First-principles data

[LDA] monoclinic Bi2Ba5O2 (space group C2/m), (110)-oriented surface, 10.3 Å slab: conduction band minimum below the vacuum level = 3.07 eV
[HSE06] orthorhombic Ga2BaO3S (space group Imm2), (010)-oriented surface, outermost layer 2 O, subsurface 2 Ga, from the bulk band edges: conduction band minimum below the vacuum level = 3.25 eV
[r²SCAN+U] triclinic Co2B2O5 (cobalt pyroborate) (space group P-1), (10-1)-oriented surface, outermost layer O, subsurface CoB, from the bulk band edges: conduction band minimum below the vacuum level = 2.69 eV
[r²SCAN+rVV10] triclinic SbOF3 (space group P-1), (001)-oriented surface, outermost layer F, subsurface F and SbF, from the bulk band edges: conduction band minimum below the vacuum level = 6.55 eV
[r2SCAN] orthorhombic PdCa2O4 (space group Pbam), (120)-oriented surface, outermost layer a half-occupied layer of Pd, subsurface O, from the bulk band edges: conduction band minimum below the vacuum level = 4.25 eV
[HSE06] hexagonal CuNd3GeS7 (space group P63), (11-20)-oriented surface, outermost layer a half-occupied layer of Cu2Ge2S2, subsurface 2 S, from the bulk band edges (remark: 4f levels left out): conduction band minimum below the vacuum level = 3.59 eV
[PBEsol+D3(BJ)] tetragonal SnMgK2Te4 (space group I-42m), (100)-oriented surface, 12.8 Å slab: conduction band minimum below the vacuum level = 4.23 eV
[LDA] IrSF (space group P3m1), sheet, 1 layer (remark: doubtful): conduction band minimum below the vacuum level = 3.92 eV